Calculated properties

formula & space group & method & result \\
\hline
TiSi$_{2}$(111) (Fddd) deposited on AgI(110) (F$\bar{4}$3m) & - & r2SCAN+rVV10 & minimum distance across the interface d$_{min}$ 2.56 angstrom; interfacial dipole shift -0.25 eV \\
YNiGa$_{2}$Al$_{4}$ & P4/mmm & DFT (PBEsol) & density 4.830 g/cc; average nearest-neighbor distance ⟨d$_{NN}$⟩ 2.504 angstrom; lattice constant a 4.072 angstrom; lattice constant c 8.188 angstrom; avg. NN distance at the Ni site (8 neighbors) 2.435 angstrom \\